According to r²SCAN shifted to the HSE06 gap, SrSbO2I (space group Cmcm) has a real part of the refractive index for E ∥ a at 589 nm of 2.19, a n (E ∥ b, λ = 589 nm) of 2.12 and a refractive index n in the crystallographic c direction at λ = 589 nm of 2.21. According to DFT (r2SCAN), Pd6Au5Sb (space group Immm) has a L* value of 81, a CIELAB a* of 1, a CIELAB b* (+ yellow, − blue) of 7 and a C* of 7. At the DFT-PBEsol level, NaCaLaBr6 (space group P3) (on the lattice of NaPbLaBr6) shows a shear modulus (VRH average) of 13.19 GPa, a modulus of elasticity (Hill average) of 34.61 GPa, a single-crystal elastic constant C11 of 45.15 GPa, a single-crystal elastic constant C12 of 19.46 GPa and a single-crystal elastic constant C13 of 26.07 GPa. At the DFT (r2SCAN) level, Sc4Zn (space group I4/mmm) shows a plasma frequency ω_p of 3.05 eV, a square root of the mean-square Fermi velocity of 3.17 ×10⁵ m/s, a figure of merit ρ_0λ of 17.4 ×10⁻¹⁶ Ω m², a ħω_p,min of 2.55 eV, an ω_p,max of 3.28 eV and a figure of merit ρλ along the optimal transport axis of 15.5 ×10⁻¹⁶ Ω m².